First-principles data

[MACE-MPA-0 (machine-learned potential)] hexagonal BaPd (P63/mmc): cell volume = 130.4 Å³, number of formula units Z = 2
[r²SCAN] monoclinic Y2WMnSi2C (Cm): unit cell volume = 237.0 Å³, number of atoms in the cell = 14
[LDA] tetragonal BaPbF4 (P4/mmm): unit cell volume = 104.5 Å³, number of atoms in the cell = 6, volume per atom = 17.42 Å³
[r²SCAN] orthorhombic LiTiO(PO4) (Pnnm): cell volume V (Z = 4) = 375.0 Å³